Compound, Space group, Method, V/N [Å^3/atom]
Pb2AtBr3, "P3m1, No. 156", r2SCAN+rVV10, 37.4
Fe2CsAs2, "I4/mmm, No. 139", PBEsol, 20.8